1. Ba4 P2 Pd1 [I-42d], temperature: 600, bands: hse06, carriers: electrons, doping: 19: AMSET without the carriers' screening of phonons (r²SCAN's bands fitted to HSE06's, with spin-orbit coupling) AMSET electron drift mobility at T = 600 K 18 cm²/(V s), AMSET electron mobility along the second-best axis at 600 K 4 cm²/(V s), relative contribution of polar optical phonons to electron scattering in the pure crystal at 600 K 95 %, electron POP scattering rate at 600 K (undoped crystal) 190.4 per ps, electron drift mobility μ computed using AMSET at a carrier density of 10¹⁹ cm⁻³ and 600 K 18 cm²/(V s), n-type electrical conductivity from AMSET at a carrier density of 10¹⁹ cm⁻³ and T = 600 K 28 S/cm
2. Al2 B2 Ga1 P5 [Cm], +1.5% uniaxial strain along [010]: PBEsol+D3 calculated E_gap 0.52 eV
3. ZrHf2N [P4/nmm]: PBEsol+SOC DOS within ~0.2 eV of E_F 0.716 states/eV per atom
4. Ba1 K3 O9 Pu2 [Cm]: HSE calculated smallest direct gap 2.58 eV
5. Al3 Cu1 N5 P1 [P-421m]: r²SCAN+rVV10 formation energy per atom -1.17 eV/atom
6. Bi1 F6 K2 Rb1 [R3], +3% biaxial strain in the (11-20) plane, other dimensions held: GGA-PBEsol minimum optical phonon frequency ω_min at the Γ point (imaginary modes negative) 67.67 cm-1, mean electronic dielectric constant ε_∞ 2.135, isotropically averaged refractive index n(λ → ∞) 1.461
7. C8H5F2N3S [P21/c]: r²SCAN+rVV10 shifted to the HSE06 gap long-wavelength index of refraction 1.89, high-frequency dielectric constant ε_∞ 3.56, refractive index n (λ = 589 nm) 1.97, static electronic birefringence 0.490, birefringence (λ = 589 nm) 0.596, Abbe number 13
8. zircon-type hafnium orthosilicate, (La_Hf–V_O) defect complex: HSE (remark: shallow levels aren't counted) maximum stable defect charge q 2 e, most negative stable charge state -3 e